Calculated properties

According to OFR2, monoclinic CaSnI₄ (No. 12) has an electron effective mass of 0.43 m_e.
According to N12, ZnGeN2 (I-42d) has an electron effective mass of 0.20 m_e.
At the r²SCAN+D3(BJ) level, W3S2Se4 (P3m1) (+0.5% uniaxial strain along [11-20]) shows an electron effective mass of 0.40 m_e.
According to DFT (r2SCAN), trigonal AlP₃O₉ (No. 165) has an electron effective mass of 0.54 m_e.